formula, space group, functional, result
In2Sn3Si2, No. 6, DFT-r2SCAN, unit cell volume 2006 Å³; number of atoms in the cell 70
HfSiC2, No. 31, PET-OMAD-S (machine-learned potential), conventional cell volume 89.99 Å³; number of atoms in the cell 8
Ti3Ta2Ga2C4, No. 166, DFT-r2SCAN, conventional cell volume (hexagonal axes) 417.4 Å³; number of atoms in the cell 33
MgSc2S3, No. 71, r2SCAN+rVV10, unit cell volume (12 atoms) 210.2 Å³
PdSe2, No. 15, DFT-HSE06, conventional cell volume (12 atoms) 254.6 Å³
Ti2S3Se, No. 6, rVV10, unit cell volume (6 atoms) 122.1 Å³
Ta3Os5, No. 139, DFT-PBE, conventional cell volume 251.0 Å³; number of formula units Z 2
Na2HgSiS2Se2, No. 42, DFT-r2SCAN, conventional cell volume 841.3 Å³; number of formula units Z 4; volume per atom 26.29 Å³